Calculated properties

MACE-MPA-0 (machine-learned potential) predicts that ZrAuGe₂ (P4/nmm) has a unit cell volume (Z = 2) of 146.2 Å³ and a volume per atom of 18.27 Å³. SevenNet-l3i5 (machine-learned potential) predicts that V₂H (divanadium hydride) (C2/m) has a unit cell volume (Z = 2) of 57.92 Å³. GGA-PBEsol predicts that MgZn2Te3 (I-4m2) has a unit cell volume of 356.5 Å³, a number of atoms in the cell of 12 and a volume per atom of 29.71 Å³. GGA-PBEsol predicts that TiRuAl (P-62m) has a unit cell volume (Z = 3) of 133.1 Å³. GGA-PBE gives cubic perovskite potassium manganese fluoride (Pm-3m) a unit cell volume (Z = 1) of 76.66 Å³. GGA-PBEsol predicts that Y2Ni2Sn (Immm) has a unit cell volume of 192.8 Å³ and a number of atoms in the cell of 10. r²SCAN gives P₂Te₂O₇ (C2/m) a unit cell volume of 341.3 Å³ and a number of atoms in the cell of 22. r²SCAN gives InAl₃N₂As₂ (Cm) a unit cell volume of 268.9 Å³, a number of formula units Z of 2 and a volume per atom of 16.81 Å³. GGA-PBEsol predicts that VCoSi (F-43m) has a unit cell volume of 155.3 Å³ and a number of atoms in the cell of 12. r²SCAN predicts that RbNaCrN2 (P-1) has a unit cell volume of 157.6 Å³ and a number of atoms in the cell of 10. r²SCAN predicts that L12 Ni₃Ga has a unit cell volume of 44.41 Å³ and a number of formula units Z of 1. r²SCAN+SOC gives SrIrCuZn (R3m) a unit cell volume (hexagonal axes, Z = 3) of 255.3 Å³. r²SCAN gives TiRhAgAl (I-4m2) a unit cell volume of 121.9 Å³ and a number of formula units Z of 2. r²SCAN gives Y5AgSn2 (Cmcm) a unit cell volume (Z = 4) of 904.3 Å³. rev-vdW-DF2 gives Si₂CGe (Pmm2) a unit cell volume of 63.20 Å³ and a number of formula units Z of 1. r²SCAN predicts that YAg4Ga (F-43m) has a unit cell volume (Z = 4) of 465.7 Å³.